Computed values

When wurtzite ZnTe (space group P63mc) is calculated with PET-OMAD-S+D3(BJ) (machine-learned potential), the volume of the unit cell is 107.9 Å³, the number of formula units Z is 2 and the volume per atom is 26.97 Å³.
We ran PBEsol+U on BaTe₃Ti (space group P3m1) and found that its unit cell volume (Z = 1) is 163.9 Å³ and its volume per atom is 32.78 Å³.
We ran r²SCAN on HfIrAg (space group Cmcm) and found that its unit cell volume (Z = 4) is 211.4 Å³.
We ran r²SCAN on Pb₄SSe₄Sn (space group C2/m) and found that its cell volume (20 atoms) is 569.1 Å³ and its volume per atom is 28.46 Å³.
When half-Heusler HfIrAs (space group F-43m) is calculated with r²SCAN+rVV10, the volume of the conventional unit cell is 224.8 Å³ and the number of formula units Z is 4.
We ran PBEsol on Gd3ZrO (space group P-4m2) and found that its conventional cell volume is 110.4 Å³ and its number of formula units Z is 1.
When LaTe₃Y (space group Pnma) is calculated with r²SCAN, the unit-cell volume (20 atoms) is 651.4 Å³ and the volume per atom is 32.57 Å³.
When pyrite-type osmium ditelluride is calculated with r²SCAN+rVV10, the unit-cell volume (Z = 4) is 264.4 Å³ and the volume per atom is 22.03 Å³.
We ran Stillinger-Weber (force field) on Cd₄S₃Te (space group P4̄m2) and found that its volume of the unit cell is 215.1 Å³ and its number of formula units Z is 1.
When Ta3Pt4 (space group I4/mmm) is calculated with MACE-MPA-0 (machine-learned potential), the cell volume V (14 atoms) is 232.7 Å³ and the volume per atom is 16.62 Å³.
We ran HSE06 on AuPO4 (space group C2/c) and found that its volume of the conventional unit cell is 351.3 Å³ and its number of formula units Z is 4.
When TiCrGe (space group P-62m) is calculated with PBEsol, the volume of the conventional unit cell (9 atoms) is 126.3 Å³ and the volume per atom is 14.03 Å³.